When Ca2HfTiO6 in P2_1/c, no. 14 is calculated with r2SCAN, the unit cell volume is 238.4 Å³ and the number of formula units Z is 2.
When Pr2CoTiO6 in Fm-3m, no. 225 is calculated with PET-OMat-S (machine-learned potential), the volume of the unit cell is 479.3 Å³, the number of atoms in the cell is 40 and the volume per atom is 11.98 Å³.